[DFT-r2SCAN] HfRh2Co in P4/mmm: cell volume = 58.82 Å³, number of formula units Z = 1, volume per atom = 14.71 Å³
[DFT-PBEsol] PbAs2O6 in P-31m: cell volume = 118.1 Å³, number of formula units Z = 1
[DFT-r2SCAN] InAlN2 in Pna21: cell volume = 203.5 Å³, number of atoms in the cell = 16, volume per atom = 12.72 Å³
[PET-OMAD-S (machine-learned potential)] WReP2 in Pmm2, No. 25: cell volume (4 atoms) = 56.33 Å³